Crystal & Space group & Method & Result \\
\hline
ScAuZn11 & C2/m & r²SCAN & unit cell volume (26 atoms) 392.9 Å³ \\
CoSeO4F & C2/c & PBE+U & cell volume (Z = 4) 367.1 Å³ \\